{"formula": "SrPdCuZn2", "sg": "Imm2", "xc": "r²SCAN", "number of 4d electrons per palladium atom in filled states": 9.7, "normalized first moment of the occupied Pd 4d projected density of states about E_F [eV]": -3.03, "number of 3d electrons per copper atom in filled states": 9.8, "normalized first moment of the occupied Cu 3d projected density of states about E_F [eV]": -2.77, "number of 3d electrons per zinc atom in filled states": 10, "normalized first moment of the occupied Zn 3d projected density of states about E_F [eV]": -7.46}
{"formula": "SrGa2O4", "sg": "Pnma", "xc": "SevenNet-0 (machine-learned potential)", "polycrystalline shear modulus in the Voigt-Reuss-Hill approximation [GPa]": 68.46, "isotropic Young's modulus in the Voigt–Reuss–Hill (VRH) scheme [GPa]": 178.8, "ν_VRH": 0.306, "polycrystalline P-wave velocity [km/s]": 6.368, "polycrystalline shear wave velocity [km/s]": 3.369, "θ_D from elastic constants [K]": 497.5}
{"formula": "Mg3V2O8", "sg": "R-3m", "case": "electrons", "xc": "r2SCAN + spin-orbit coupling", "remark": "The electrons are so heavy that they may hop rather than move in bands, which the calculation assumes", "900 K Seebeck coefficient when doped to 1e+18 carriers per cubic centimeter [μV K⁻¹]": -899, "900 K Seebeck coefficient when doped to 1e+19 carriers per cubic centimeter [μV K⁻¹]": -701, "900 K Seebeck coefficient when doped to 1e+20 carriers per cubic centimeter [μV K⁻¹]": -502, "900 K Seebeck coefficient when doped to 1e+21 carriers per cubic centimeter [μV K⁻¹]": -303}
{"formula": "SiTe", "sg": "Cmc2_1", "case": "-2% biaxial strain in the (010) plane", "xc": "rVV10", "cell volume per atom [Å³ per atom]": 28.8}
{"formula": "Ac3S4", "sg": "Pnma", "xc": "r2SCAN+rVV10", "E_f [eV atom⁻¹]": -2.47}
{"formula": "Cu4Sn", "sg": "I4/m", "case": "-0.8% biaxial strain in the (001) plane", "xc": "mBEEF", "cell volume per atom [Å³ per atom]": 13.3}
{"formula": "Sc2MgMn", "sg": "P4/mmm", "xc": "r²SCAN", "partial DOS of Sc 3d states at E_F per eV and Sc atom": 1.09, "partial DOS of Mn 3d states at E_F per eV and Mn atom": 0.67}
{"formula": "InAl3P4", "sg": "P-43m", "xc": "r²SCAN", "α_V/3 at 100 K [ppm/K]": 0.3, "α_V/3 at 200 K [ppm/K]": 2.7, "α_V/3 at 300 K [ppm/K]": 3.9, "α_V/3 at 400 K [ppm/K]": 4.5, "α_V/3 at 500 K [ppm/K]": 4.8, "α_V/3 at 700 K [ppm/K]": 5.1}